Formula; Symmetry; Functional; Remark; Result
CaN2O4SrTa2; No. 6; MACE-MPA-0 (machine-learned potential); -; "conventional cell volume 133.7 Å³; number of formula units Z 1"
As6Cs2KRb; No. 42; hybrid DFT (HSE06); -; "conventional cell volume 1524 Å³; number of formula units Z 4"
CrB-type RhTh; -; DFT (r2SCAN); -; "conventional cell volume 185.6 Å³; number of formula units Z 4; volume per atom 23.20 Å³"
Mo6N39Rb2Ti30; No. 162; DFT (r2SCAN); -; "conventional cell volume 784.6 Å³; number of formula units Z 1"
CrMoPt6; No. 187; TM; -; conventional cell volume (Z = 1) 118.6 Å³
CuHfInO6Ti; No. 146; DFT (r2SCAN); -; "conventional cell volume (hexagonal axes) 352.2 Å³; number of formula units Z 3; volume per atom 11.74 Å³"
As3Rh6SbSr; No. 187; DFT (LDA); -; "conventional cell volume 174.7 Å³; number of atoms in the cell 11"
AuPt3S4; No. 65; DFT (r2SCAN); -; "conventional cell volume 312.5 Å³; number of formula units Z 2; volume per atom 19.53 Å³"
Ge4HfSi4Ti2Zr; No. 21; DFT (PBEsol); -; "conventional cell volume 377.7 Å³; number of formula units Z 2"
Au2LaP2Sr; No. 164; PET-MAD-S 1.6 (machine-learned potential); -; conventional cell volume (Z = 1) 137.5 Å³
Cs3Fe2Cl9; P-3m1; r²SCAN+U+rVV10; -; conventional cell volume (Z = 1) 385.1 Å³
MgN3Ti2; No. 12; DFT (r2SCAN); -; "conventional cell volume 230.4 Å³; number of atoms in the cell 24"
Bi5In10Nb3Ni15Zr12; No. 5; revTPSS; -; "conventional cell volume 1692 Å³; number of formula units Z 2; volume per atom 18.80 Å³"
phase III nitrate of potash; -; DFT (r2SCAN); -; "conventional cell volume (hexagonal axes) 226.6 Å³; number of atoms in the cell 15"
In3Pd3Sr; No. 176; DFT (r2SCAN); -; "conventional cell volume 322.6 Å³; number of atoms in the cell 14"
Fe2Ni3Pt3; No. 99; DFT (PBEsol); -; "conventional cell volume 100.7 Å³; number of atoms in the cell 8"
HfSi4Ta2W2Zr3; No. 6; DFT (PBEsol); -; "conventional cell volume 203.4 Å³; number of formula units Z 1"
HgSe3Te2Zn4; No. 5; DFT (PBEsol); -; "conventional cell volume 513.7 Å³; number of formula units Z 2"
NbO8Ti2Zr; No. 21; SevenNet-l3i5 (machine-learned potential); -; "conventional cell volume 313.5 Å³; number of formula units Z 2"
HfZr2TiTe8; P2/m; HSE06+D3(BJ); -; "conventional cell volume 323.5 Å³; number of atoms in the cell 12"
LuO6Sc2Y; No. 44; DFT (PBEsol); -; "conventional cell volume 244.1 Å³; number of formula units Z 2; volume per atom 12.21 Å³"
AlB5As6; P-62m; GFN1-xTB (tight binding); doubtful: it relaxed to a cell whose proportions differ from the given one's by over 8%; "conventional cell volume (Z = 1) 213.9 Å³; volume per atom 17.82 Å³"
Ga2N4ScY; No. 166; PET-OMAD-S+D3(BJ) (machine-learned potential); -; conventional cell volume (hexagonal axes, 24 atoms) 258.4 Å³
AlN3ScY; No. 44; MACE-MPA-0 (machine-learned potential); -; "conventional cell volume 140.6 Å³; number of atoms in the cell 12; volume per atom 11.72 Å³"